Task: estimate the r2SCAN meta-GGA result for Na₂LiBi₃ZrS₈ (#12).
Answer: volume of the unit cell (30 atoms) 720.4 Å³

Task: estimate the rSCAN result for greenockite (cadmium(II) sulfide).
Answer: volume of the unit cell (4 atoms) 101.7 Å³

Task: estimate the rev-vdW-DF2 result for TlGaSTe (#156).
Answer: volume of the unit cell 233.7 Å³ and number of atoms in the cell 8

Q: What does DFT (PBE) give for the aluminum gallium phosphide AlGa₅P₆ (#8)?
A: The volume of the unit cell is 500.4 Å³ and the number of atoms in the cell is 24.

Task: estimate the r2SCAN meta-GGA result for GaAl₃N₃As (#8).
Answer: volume of the unit cell (16 atoms) 213.0 Å³

Q: What does DFT (PBEsol) give for the indium gallium nitride InGa₂N₃ (#44)?
A: The volume of the unit cell (12 atoms) is 151.4 Å³.

Q: What does r2SCAN meta-GGA give for Cs₃Al₃OSe₅ (#2)?
A: The volume of the unit cell (Z = 2) is 796.6 Å³ and the volume per atom is 33.19 Å³.

Q: What does HSE06 hybrid DFT give for the zirconium iron antimonide ZrFe₂Sb (#194) (remark: not the ground state)?
A: The volume of the unit cell is 139.5 Å³, the number of formula units Z is 2 and the volume per atom is 17.43 Å³.

Q: What does HSE06 hybrid DFT give for intermetallic CaYRh₂ (#225)?
A: The volume of the unit cell is 313.6 Å³, the number of formula units Z is 4 and the volume per atom is 19.60 Å³.

Task: estimate the SevenNet-0+D3(BJ) (machine-learned potential) result for Ti₂N₂FBr (#25).
Answer: volume of the unit cell (6 atoms) 87.82 Å³

Task: estimate the DFT (PBEsol) result for Mg5PdAl (P4/mmm).
Answer: volume of the unit cell 141.7 Å³, number of formula units Z 1 and volume per atom 20.24 Å³

Task: estimate the DFT (PBE) result for the chromium gallium phosphide Cr₃GaP (#221) (remark: doubtful).
Answer: volume of the unit cell 82.34 Å³ and number of atoms in the cell 5